Crystal	Symmetry	Method	Average volume per atom [Å³ per atom]
Fe1 I6 Mn1	C2/m	r2SCAN+U+rVV10	35.7